Calculated properties

Compound & Space group & Functional & Result \\
\hline
trigonal PbZn$_3$SSe$_3$ & No. 156 & PET-OMAD-S (machine-learned potential) & unit cell volume 196.3 Å³; number of formula units Z 1 \\
cubic InP & No. 216 & GFN1-xTB (tight binding) & unit cell volume (Z = 4) 213.3 Å³ \\
BaHf3V8O24 & P-1 & HSE & unit cell volume (Z = 1) 515.5 Å³ \\
FeTaO4 & P2/c & GGA-PBEsol & unit cell volume (Z = 2) 131.1 Å³ \\
Au2GeO3 & Cc & SevenNet-l3i5 (machine-learned potential) & unit cell volume (Z = 4) 384.6 Å³ \\
orthorhombic MoP$_2$ & No. 36 & DFT-LDA & unit cell volume 171.0 Å³; number of formula units Z 4; volume per atom 14.25 Å³ \\
orthorhombic Ni$_3$CN & No. 63 & BEEF-vdW & unit cell volume 178.8 Å³; number of atoms in the cell 20 \\
CaMgCu2Sb2 & P-3m1 & r²SCAN & unit cell volume 126.6 Å³; number of atoms in the cell 6; volume per atom 21.10 Å³ \\
orthorhombic Co$_4$Fe$_4$CO & No. 47 & GGA-PBEsol & unit cell volume (Z = 1) 102.5 Å³ \\
tetragonal Ge$_3$Sn$_2$SeTe$_4$ & No. 107 & PBE0-1/3+SOC & unit cell volume (20 atoms) 572.4 Å³; volume per atom 28.62 Å³ \\
Nd3Ni2TaO9 & P21/c & r²SCAN & unit cell volume 733.2 Å³; number of atoms in the cell 60 \\
In5Al3N4Sb4 & R3m & GGA-PBEsol & unit cell volume (hexagonal axes, 48 atoms) 985.8 Å³ \\